Computed values

DFT-r2SCAN gives CdScPuO6 (cadmium scandium plutonium oxide) (P-31c, #163) a magnetic moment of 0.11 μB per atom.

rVV10 gives TiMoS2Se2 (P3m1, #156) a density of states within about 0.4 eV of the Fermi level of 0.328 states/eV per atom.

DFT-r2SCAN gives Li5NbO5 (lithium niobium oxide) (C2/m, #12) a bulk modulus of 108 GPa.

DFT-HSE06 predicts that InAlPAs (P3m1, #156) (under uniaxial strain of -1.5% in the [1-100] direction) has a calculated smallest direct gap of 1.552 eV, a hole mass (harmonic mean over directions) of 0.246 m_e, an energy relative to the unstrained cell of 1.763 meV/atom and a uniaxial stress, positive in tension of -1.530 GPa.

DFT-r2SCAN predicts that the (1 1 0) surface plane of LaNiSb (lanthanum nickel antimonide) (F-43m, #216) (outermost layer LaNiSb, subsurface LaNiSb) has an outer atoms move out from slab middle (La) of 0.12 Å, an outer atoms move out from slab middle (Ni) of -0.34 Å and an outer atoms move out from slab middle (Sb) of 0.02 Å.

DFT-r2SCAN gives intermetallic VPt4 (I4/m, #87) a field gradient Vzz (V) of -0.14 ×10²¹ V/m², a field gradient's asymmetry (V) of 0.00 and a highest NQR line (V) of 0.038 MHz.

DFT-r2SCAN predicts that Zr2(PO4)3 (R-3c, #167) has a plasma frequency of 0.72 eV, a rms Fermi velocity of 0.79 ×10⁵ m/s, a resistivity times mean free path of 85.1 ×10⁻¹⁶ Ω m², a lowest plasma frequency of 0.69 eV, a highest plasma frequency of 0.76 eV and a resistivity times mean free path along best axis of 75.8 ×10⁻¹⁶ Ω m².

r2SCAN+rVV10 predicts that Ga2Se2S (I4_1md, #109) (T/K = 300) has a frequency below which heat is carried in 100 nm grains (50%) of 40 cm-1 and a frequency below which heat is carried in 100 nm grains (90%) of 151 cm-1.

r2SCAN+rVV10 predicts that rubidium hexachlorotechnetate(IV) (Rb2TcCl6) (Fm-3m, #225) has an energy above hull of 0.0 meV/atom, a cohesive energy of 3.55 eV/atom and a density of 3.33 g/cm³.

HSE06+SOC predicts that electrons in YTiO3F (C2/m) (remark: The electrons are so heavy that they may hop rather than move in bands, which the calculation assumes) has a Seebeck coefficient at 900 K (doping 1e+18 per cm³) of -794 μV/K, a Seebeck coefficient at 900 K (doping 1e+19 per cm³) of -595 μV/K, a Seebeck coefficient at 900 K (doping 1e+20 per cm³) of -396 μV/K and a Seebeck coefficient at 900 K (doping 1e+21 per cm³) of -193 μV/K.

r2SCAN+rVV10 predicts that ThTa6Cl18 (thorium tantalum chloride) (R-3, #148) has a formation energy of -1.77 eV per atom.

r2SCAN+rVV10 shifted to the HSE06 gap gives Cs2PdI2Cl2 (Cmmm, #65) a refractive index at long wavelengths of 1.92, an electronic permittivity of 3.68, a refractive index at 589 nm of 2.05, a birefringence at long wavelengths of 0.437, a birefringence at 589 nm of 0.661 and an onset of direct absorption at 1 per μm of 2.98 eV.